Computed values

| Formula | Symmetry | System | Theory | Result | lab value |
|---|---|---|---|---|---|
| Cr3 Sb1 Se6 | #148 | - | r2SCAN+rVV10 | mass per unit volume 5.39 g/cm^3; cohesive energy 3.68 eV/atom | - |
| Be12 Hf5 La3 | #166 | - | r2SCAN | largest site-resolved magnetic moment 0.26 μ_B; saturation magnetization 0.02 T; absolute DOS spin polarization at E_F 3 %; energy of the lowest non-ferromagnetic order relative to the ferromagnetic state 39 meV per magnetic atom | - |
| K1 Te6 Zr3 | #148 | - | r2SCAN+rVV10 | volume per atom 36.3 Å3/atom | - |
| Ti2CGa MAX phase | P63/mmc | - | PBE | N(E) within ~0.2 eV of E_F 0.345 states/eV per atom | - |
| K2AgCrCl6 | P-3m1 | - | PBEsol+DMFT at 600 K, paramagnetic | largest instantaneous local magnetic moment along one axis from DMFT 3.20 μ_B; max. long-lived local moment m_z (DMFT, PM phase) 3.0 μ_B | - |
| δ-TiH2 | #225 | - | PBEsol | N(E) within ~0.2 eV of E_F 0.562 states/eV per atom; average Fermi velocity 1.947 10⁵ m/s; ħω_p (directional average) 2.961 eV; ⟨ρλ⟩ (orientational average) 10.62 10⁻¹⁶ Ω m² | - |
| Co1 Fe1 Si2 Y1 | #129 | - | r2SCAN | mass per unit volume 5.76 g/cm^3; cohesive energy 5.23 eV/atom; D(E_F) 0.363 per eV per atom | - |
| Cd1 Cu1 Sb1 | #216 | - | r2SCAN | spectral bandwidth of optical hyperbolicity 0.00 eV; metric chroma (C*) 8; CIE L* 83; colour coordinate a* -7; CIELAB yellow-blue coordinate b* -3; plasma energy (minimum over polarisation directions) 4.98 eV | - |
| Cd1 O3 Si1 | #155 | at the lattice parameters of ZnSiO3 | PBEsol | electron effective mass 0.35 m_e | - |
| Co3 Fe2 O12 Y3 | #230 | - | r2SCAN+U | largest site-resolved magnetic moment 3.96 μ_B; saturation magnetization 0.10 T; energy of the lowest non-ferromagnetic order relative to the ferromagnetic state -177 meV per magnetic atom | - |
| zinc-blende GaP | F-43m | - | LDA | Voigt–Reuss–Hill shear modulus 55.55 GPa; E_VRH 138.3 GPa; C11 142.4 GPa; C12 64.56 GPa; C44 70.47 GPa | shear modulus 58 GPa (zincblende, isotropic polycrystal average), Young's modulus 142.9 GPa (zincblende, isotropic polycrystal average), C11 143.6 GPa (single crystal, Brillouin scattering), C12 62.5 GPa (cubic, single crystal), C44 70 GPa |
| Cd1 I3 | #59 | - | r2SCAN+rVV10 | volume per atom 42.3 Å3/atom | - |
| antiperovskite Fe3CuN | - | - | r2SCAN | mass per unit volume 7.51 g/cm^3; energy relative to the most stable decomposition products 67 meV per atom; cohesive energy 4.54 eV/atom; D(E_F) 0.63 per eV per atom | - |
| B4 Ni1 | #58 | - | r2SCAN | compression modulus 245 GPa | - |
| Au1 K1 S2 | #127 | - | PBEsol | calculated minimum direct band gap 1.40 eV | - |
| Ag2 S4 Sn1 Sr1 | #23 | - | r2SCAN | total magnetic moment per atom 0.00 μB/atom | - |
| Hf1 N4 Nb1 V2 | #187 | - | r2SCAN | C33 678.1 GPa; C44 149.2 GPa; Poisson's ratio from the Hill-averaged bulk and shear moduli 0.251; longitudinal wave velocity of the polycrystalline aggregate 7.846 km/s; polycrystalline transverse sound velocity 4.527 km/s; Debye temperature derived from elastic moduli 698.4 K | - |
| Fe3GaSe6 | P63 | - | r2SCAN | formation energy per atom -0.34 eV/atom | - |
| S3 Sb2 | #12 | 2D sheet, layer number N = 1 | PET-OMat-S+D3(BJ) (machine-learned potential) | cleavage energy E_cl 0.30 J/m² | - |
| Br1 F3 Rb1 Sb1 | #2 | - | PBE | mass per unit volume 3.87 g/cm^3; energy relative to the most stable decomposition products -5 meV per atom; cohesive energy 3.57 eV/atom | density 4.23 g/cm³ (triclinic, single crystal, measured density) |
| CuC3NH4I | #2 | - | r2SCAN+rVV10 | exfoliation energy 14.1 meV Å⁻²; single-layer E_vac − E_VBM (E_vac − E_F for a metal) 4.50 eV; net sheet magnetisation of a free-standing layer 0 μB per nm²; calculated difference between the minimum direct gap and the fundamental band gap of the freestanding monolayer 0.19 eV; calculated E_g(monolayer) − E_g(bulk) -0.12 eV | - |
| Pb1 Zr3 | #63 | - | r2SCAN | formation energy per atom -0.23 eV/atom | - |
| Ga2 Ge1 Mg1 N4 | #82 | +0.75% biaxial strain parallel to (001) | PET-OMat-S (machine-learned potential) | frequency of the lowest Γ-point optical mode (negative values denote imaginary frequencies) 197.7 cm^-1 | - |
| MoTcRh2 | I-4m2 | - | r2SCAN | mass per unit volume 11.66 g/cm^3; cohesive energy 5.78 eV/atom; D(E_F) 0.992 per eV per atom | - |